DFT results

VHg in P21/m was studied in DFT-PBEsol, where its theoretical density equals 12.14 g/cm^3, its average nearest-neighbor distance ⟨dNN⟩ equals 2.603 angstrom, its lattice parameter a equals 2.891 angstrom, its length of lattice vector b equals 2.852 angstrom, its c equals 8.351 angstrom and its conventional unit cell angle β equals 90.88 °.

Ca2Al2O5 in Ima2 was studied in DFT-r2SCAN, where its theoretical density equals 3.50 g/cm^3, its decomposition energy ΔEd (compound minus competing phases) equals -1 meV per atom and its cohesive energy equals 6.15 eV per atom. As measured, it has a density of 3.48 g/cm³ (orthorhombic, prepared at 2500 MPa, X-ray density).

Within DFT-r2SCAN, NiMn2Ge in I-4m2 is found to have a theoretical density of 7.75 g/cm^3, a decomposition energy ΔEd (compound minus competing phases) of 64 meV per atom, a cohesive energy of 3.95 eV per atom and a density of states at the Fermi energy of 0.42 per eV per atom.

PtCo5 in P4/mmm was studied in DFT-r2SCAN, where its theoretical density equals 11.6 g/cm^3.